HSE06 hybrid DFT gives NiTiTeO₆ (space group P3̄1c, No. 163) (remark: without scattering by spins) a HSE06 lattice thermal conductivity in the a direction at room temperature from the phonon BTE of 6.40 W m⁻¹ K⁻¹, a HSE06-BTE κl ∥ b at room temperature of 6.40 W m⁻¹ K⁻¹, a lattice thermal conductivity along the c axis at room temperature (BTE, HSE06) of 5.12 W m⁻¹ K⁻¹, a directionally averaged lattice thermal conductivity κL of the isotopically pure crystal at room temperature from the HSE06 phonon BTE of 6.04 W m⁻¹ K⁻¹ and a lattice thermal conductivity (LTC) along the highest-LTC direction, HSE06-BTE, 300 K of 6.40 W m⁻¹ K⁻¹. HSE06 hybrid DFT gives BaCr₂O₄ (space group Pmmn, No. 59) (remark: without scattering by spins) a HSE06 lattice thermal conductivity in the a direction at room temperature from the phonon BTE of 19.02 W m⁻¹ K⁻¹, a HSE06-BTE κl ∥ b at room temperature of 7.86 W m⁻¹ K⁻¹, a lattice thermal conductivity along the c axis at room temperature (BTE, HSE06) of 20.31 W m⁻¹ K⁻¹, a directionally averaged lattice thermal conductivity κL of the isotopically pure crystal at room temperature from the HSE06 phonon BTE of 16.12 W m⁻¹ K⁻¹ and a lattice thermal conductivity (LTC) along the highest-LTC direction, HSE06-BTE, 300 K of 20.31 W m⁻¹ K⁻¹. HSE06 hybrid DFT gives kesterite Ag₂ZnGeS₄ (space group I4̄, No. 82) a HSE06 lattice thermal conductivity in the a direction at room temperature from the phonon BTE of 1.15 W m⁻¹ K⁻¹, a HSE06-BTE κl ∥ b at room temperature of 1.15 W m⁻¹ K⁻¹, a lattice thermal conductivity along the c axis at room temperature (BTE, HSE06) of 0.99 W m⁻¹ K⁻¹, a MFP below which phonons contribute 50% of κ_lat at room temperature (HSE06, BTE) of 32.9 nm, a directionally averaged lattice thermal conductivity κL of the isotopically pure crystal at room temperature from the HSE06 phonon BTE of 1.10 W m⁻¹ K⁻¹ and a four-phonon scattering fraction for heat-carrying phonons at room temperature (BTE, HSE06) of 30.0 %. HSE06 hybrid DFT gives Li₂CuSb (space group P6₃/mmc, No. 194) (remark: without scattering by electrons; metallic, and in good metals electrons carry most of the heat; the lattice part leaves out scattering by electrons, so may be too high) a HSE06 lattice thermal conductivity in the a direction at room temperature from the phonon BTE of 4.79 W m⁻¹ K⁻¹, a HSE06-BTE κl ∥ b at room temperature of 4.79 W m⁻¹ K⁻¹, a lattice thermal conductivity along the c axis at room temperature (BTE, HSE06) of 2.67 W m⁻¹ K⁻¹, a directionally averaged lattice thermal conductivity κL of the isotopically pure crystal at room temperature from the HSE06 phonon BTE of 4.12 W m⁻¹ K⁻¹ and a lattice thermal conductivity (LTC) along the highest-LTC direction, HSE06-BTE, 300 K of 4.79 W m⁻¹ K⁻¹. HSE06 hybrid DFT predicts that Y4Ga2O (space group P21/m) (remark: without scattering by electrons; metallic, and in good metals electrons carry most of the heat; the lattice part leaves out scattering by electrons, so may be too high) has a HSE06 lattice thermal conductivity in the a direction at room temperature from the phonon BTE of 2.72 W m⁻¹ K⁻¹, a HSE06-BTE κl ∥ b at room temperature of 2.26 W m⁻¹ K⁻¹, a lattice thermal conductivity along the c axis at room temperature (BTE, HSE06) of 3.39 W m⁻¹ K⁻¹, a directionally averaged lattice thermal conductivity κL of the isotopically pure crystal at room temperature from the HSE06 phonon BTE of 2.75 W m⁻¹ K⁻¹ and a lattice thermal conductivity (LTC) along the highest-LTC direction, HSE06-BTE, 300 K of 3.40 W m⁻¹ K⁻¹. HSE06 hybrid DFT predicts that LiBeP (space group P4/nmm) has a HSE06 lattice thermal conductivity in the a direction at room temperature from the phonon BTE of 11.30 W m⁻¹ K⁻¹, a HSE06-BTE κl ∥ b at room temperature of 11.30 W m⁻¹ K⁻¹, a lattice thermal conductivity along the c axis at room temperature (BTE, HSE06) of 5.29 W m⁻¹ K⁻¹, a MFP below which phonons contribute 50% of κ_lat at room temperature (HSE06, BTE) of 14.0 nm, a directionally averaged lattice thermal conductivity κL of the isotopically pure crystal at room temperature from the HSE06 phonon BTE of 9.41 W m⁻¹ K⁻¹ and a four-phonon scattering fraction for heat-carrying phonons at room temperature (BTE, HSE06) of 13.7 %. HSE06 hybrid DFT predicts that ilmenite-type ZnSnO₃ has a HSE06 lattice thermal conductivity in the a direction at room temperature from the phonon BTE of 7.25 W m⁻¹ K⁻¹, a HSE06-BTE κl ∥ b at room temperature of 7.25 W m⁻¹ K⁻¹, a lattice thermal conductivity along the c axis at room temperature (BTE, HSE06) of 5.05 W m⁻¹ K⁻¹, a MFP below which phonons contribute 50% of κ_lat at room temperature (HSE06, BTE) of 38.3 nm, a directionally averaged lattice thermal conductivity κL of the isotopically pure crystal at room temperature from the HSE06 phonon BTE of 6.59 W m⁻¹ K⁻¹ and a four-phonon scattering fraction for heat-carrying phonons at room temperature (BTE, HSE06) of 12.7 %. HSE06 hybrid DFT predicts that YCo3O6 (space group C2/c) has a HSE06 lattice thermal conductivity in the a direction at room temperature from the phonon BTE of 41.05 W m⁻¹ K⁻¹, a HSE06-BTE κl ∥ b at room temperature of 39.29 W m⁻¹ K⁻¹, a lattice thermal conductivity along the c axis at room temperature (BTE, HSE06) of 13.75 W m⁻¹ K⁻¹, a MFP below which phonons contribute 50% of κ_lat at room temperature (HSE06, BTE) of 38.7 nm, a directionally averaged lattice thermal conductivity κL of the isotopically pure crystal at room temperature from the HSE06 phonon BTE of 31.11 W m⁻¹ K⁻¹ and a four-phonon scattering fraction for heat-carrying phonons at room temperature (BTE, HSE06) of 3.3 %.